{"compound": "monoclinic dicopper tin trisulfide", "method": "GGA-PBEsol", "conventional cell volume (Z = 4) [Å³]": 469.0}
{"compound": "TiRu₂Ni intermetallic", "space_group": "No. 119", "method": "SevenNet-0 (machine-learned potential)", "volume of the unit cell [Å³]": 107.7, "number of atoms in the cell": 8}
{"compound": "AlB2-type BaGa₂", "space_group": "No. 191", "method": "MACE-MPA-0 (machine-learned potential)", "volume of the unit cell [Å³]": 87.72, "number of formula units Z": 1}
{"compound": "GaIr(BO3)2", "space_group": "R-3", "method": "r²SCAN", "unit cell volume (hexagonal axes) [Å³]": 267.6, "number of atoms in the cell": 30}
{"compound": "lithium scandate", "space_group": "No. 141", "method": "vdW-DF", "unit cell volume [Å³]": 171.0, "number of atoms in the cell": 16}
{"compound": "Mg3Ru2Ga3", "space_group": "P-62m", "method": "r²SCAN", "conventional cell volume (8 atoms) [Å³]": 130.6}
{"compound": "CsCuTiSeS2", "space_group": "Cmc21", "method": "r2SCAN+rVV10", "unit cell volume [Å³]": 565.4, "number of formula units Z": 4, "volume per atom [Å³]": 23.56}
{"compound": "cubic Sc₃In", "method": "GGA-PBEsol", "volume of the conventional unit cell (4 atoms) [Å³]": 88.41, "volume per atom [Å³]": 22.10}
{"compound": "cesium hexachlorogermanate", "space_group": "No. 225", "method": "r2SCANh", "unit-cell volume [Å³]": 1102, "number of atoms in the cell": 36}
{"compound": "La₃Mg₅ intermetallic", "space_group": "No. 229", "method": "r²SCAN", "unit cell volume [Å³]": 480.2, "number of formula units Z": 2}
{"compound": "barium calcium oxide Ba₃Ca₂O₅", "space_group": "No. 12", "method": "r²SCAN", "unit-cell volume [Å³]": 1428, "number of formula units Z": 8}
{"compound": "jeppeite (potassium hexatitanate)", "method": "vdW-DF2", "unit-cell volume (Z = 2) [Å³]": 565.7}
{"compound": "B1 lead(II) selenide", "method": "DFT-LDA", "unit cell volume (Z = 4) [Å³]": 216.2}
{"compound": "strontium lead telluride SrPb₂Te₃", "space_group": "No. 71", "method": "GGA-PBEsol", "unit cell volume [Å³]": 414.0, "number of atoms in the cell": 12}
{"compound": "tungsten chromium oxide W₃CrO₁₂", "space_group": "No. 47", "method": "GGA-PBEsol", "unit-cell volume [Å³]": 209.5, "number of formula units Z": 1, "volume per atom [Å³]": 13.09}
{"compound": "vanadium germanide VGe", "space_group": "No. 198", "method": "HSE", "unit-cell volume [Å³]": 111.7, "number of atoms in the cell": 8}
{"compound": "TaAlRu", "space_group": "Pmma", "method": "HSE", "unit-cell volume (Z = 8) [Å³]": 369.9}
{"compound": "lanthanum yttrium oxide", "space_group": "No. 167", "method": "PW91", "cell volume (hexagonal axes) [Å³]": 472.0, "number of atoms in the cell": 30, "volume per atom [Å³]": 15.73}
{"compound": "chromium monoboride", "space_group": "No. 63", "method": "PET-OMat (a learned potential that was trained on PBE), at its own relaxed structure and not DFT's", "cell volume (8 atoms) [Å³]": 66.64}
{"compound": "AsS2", "space_group": "C2", "method": "HSE06+D3(BJ)", "conventional cell volume (Z = 8) [Å³]": 522.3}
{"compound": "BaSrMgAsP", "space_group": "No. 36", "method": "r2SCAN+rVV10", "unit-cell volume (Z = 4) [Å³]": 586.0, "volume per atom [Å³]": 29.30}
{"compound": "La₄AgZn₂Al intermetallic", "space_group": "No. 5", "method": "GGA-PBEsol", "volume of the unit cell [Å³]": 1240, "number of formula units Z": 6}
{"compound": "SrMg₂Cu₂ intermetallic", "space_group": "No. 69", "method": "PET-OMat-S (machine-learned potential)", "conventional cell volume (20 atoms) [Å³]": 446.1}
{"compound": "CuAl2-type dimolybdenum boride", "method": "MACE-MPA-0 (machine-learned potential)", "cell volume [Å³]": 144.3, "number of atoms in the cell": 12, "volume per atom [Å³]": 12.03}
{"compound": "Co2AgTe", "space_group": "P-3m1", "method": "r²SCAN", "unit-cell volume [Å³]": 156.0, "number of formula units Z": 2, "volume per atom [Å³]": 19.50}
{"compound": "ordered Rb₀.₅Li₀.₅Sn", "space_group": "No. 227", "method": "r²SCAN", "unit-cell volume [Å³]": 2314, "number of atoms in the cell": 64}
{"compound": "tantalum platinum telluride TaPt₂Te₆", "space_group": "No. 12", "method": "optB88-vdW", "unit cell volume [Å³]": 516.3, "number of formula units Z": 2}
{"compound": "CoNi2In3", "space_group": "P-3m1", "method": "rVV10", "unit cell volume [Å³]": 95.16, "number of atoms in the cell": 6}
{"compound": "Ga₇N₂P₄As", "space_group": "No. 160", "method": "PET-OMat-S (machine-learned potential)", "unit-cell volume (hexagonal axes) [Å³]": 780.4, "number of atoms in the cell": 42, "volume per atom [Å³]": 18.58}
{"compound": "Sc2HfP3", "space_group": "C2/m", "method": "r²SCAN", "volume of the unit cell (Z = 4) [Å³]": 441.4}
{"compound": "NaSnF₂I", "space_group": "No. 11", "method": "PET-MAD-S 1.6 (machine-learned potential)", "unit cell volume [Å³]": 231.8, "number of atoms in the cell": 10}
{"compound": "PtAuAg₁₀ intermetallic", "space_group": "No. 8", "method": "GGA-PBEsol", "unit cell volume (24 atoms) [Å³]": 395.8}